Simulation summary

DFT (r2SCAN) predicts that Co5Mn7Po2 (space group Amm2, No. 38) has a V/N of 17.1 A^3/atom. r²SCAN+rVV10 gives Cs2BaThSe4 (space group P2/m) a VB1–VB2 splitting of 0.08 eV. r²SCAN+rVV10 gives monoclinic magnesium metagermanate (11-1) with a bcc vanadium(110) overlayer a shortest nearest-neighbour distance across the interface of 1.97 Å and an interfacial dipole of 1.00 eV. r²SCAN+rVV10 predicts that Ca5Te4Se (space group Immm) (at 600 K) has an upper cut-off frequency enclosing 50% of the integrated spectral thermal conductivity κ(ω) of 44 cm-1 and an upper cut-off frequency enclosing 90% of the integrated spectral thermal conductivity κ(ω) of 85 cm-1. r²SCAN + SOC gives In2GeTe6 (space group C2/c, No. 15) a valence-band spin splitting of 0.00 meV, a valence-band spin-splitting strength αv of 0.00 eV Å, a CB spin splitting of 0.00 meV and a spin-splitting coefficient α for conduction electrons of 0.00 eV Å. DFT (r2SCAN) predicts that AlYSi (space group Cmcm, No. 63) has a Drude plasma frequency in the a direction of 5.2 eV, an ωp (E ∥ b) of 3.1 eV and a plasma frequency ωp along c of 4.5 eV. DFT (r2SCAN) predicts that Ni 2p core-level photoemission in Ni3Ta2S8 (space group Pbam, No. 55) (reference: NiAl, in space group 221) has a binding energy EB (E_VBM = 0) of 853.07 eV, a core-level ΔEb of 0.27 eV, an initial-state contribution to the binding energy shift of -0.09 eV and a BE shift due to core-hole screening of 0.35 eV. DFT (r2SCAN) predicts that PbFCl-type NdSF (001) (terminated by S over Nd) has a surface energy γ of 0.60 J m-2.